Within DFT-r2SCAN, tetragonal ErS2 in #129 is found to have an energy above hull (E_hull) of 94 meV atom⁻¹, an electronic density of states at the Fermi level N(EF) of 0.12 per eV per atom, a γ_bare of 0.87 mJ/(mol K²) and a density of 6.69 g/cm3. trigonal Hf3V8W in #156 was studied in DFT-r2SCAN, where its energy above hull (E_hull) equals 33 meV atom⁻¹, its cohesive energy Ec equals 5.36 eV per atom, its electronic density of states at the Fermi level N(EF) equals 1.53 per eV per atom, its γ_bare equals 43.3 mJ/(mol K²), its density equals 10.04 g/cm3 and its formation energy with SOC equals 0.003 eV per atom. La2NbPt3Ge4 in P-4m2 was studied in DFT-r2SCAN, where its energy above hull (E_hull) equals 49 meV atom⁻¹, its cohesive energy Ec equals 5.63 eV per atom, its electronic density of states at the Fermi level N(EF) equals 0.36 per eV per atom, its γ_bare equals 8.4 mJ/(mol K²), its density equals 10.41 g/cm3 and its formation energy with SOC equals -0.933 eV per atom. orthorhombic Ag2SnSbS4 in #31 was studied in r²SCAN+rVV10, where its energy above hull (E_hull) equals 93 meV atom⁻¹, its cohesive energy Ec equals 3.35 eV per atom, its electronic density of states at the Fermi level N(EF) equals 0.43 per eV per atom, its γ_bare equals 8.00 mJ/(mol K²), its density equals 5.82 g/cm3 and its formation energy with SOC equals -0.227 eV per atom.